Calculated properties

Measurements on the interface of Si with Si0.75Ge0.25 find a conduction band offset of 0 eV (in size, film, strained, on unstrained Si (y = 0), error 60 meV, in situ x-ray photoemission). Measurements on the interface of Si0.75Ge0.25 with Si find a valence band offset of 0.13 eV (Si0.75Ge0.25's edge is the higher). tetragonal Si3Ge(112) [diamond structure (110)] on cubic Si(110) was studied in r2SCAN+rVV10 with HSE06 band edges (remark: not checked against measurements), where its valence-band edge of Si3Ge above that of Si equals 0.28 eV and its conduction-band edge of Si3Ge above that of Si equals -0.01 eV.
cubic PbF2(110) on cubic ZnSe(110) was studied in r2SCAN+rVV10 with HSE06 band edges, where its valence-band edge of PbF2 above that of ZnSe equals -2.48 eV and its conduction-band edge of PbF2 above that of ZnSe equals 0.603 eV.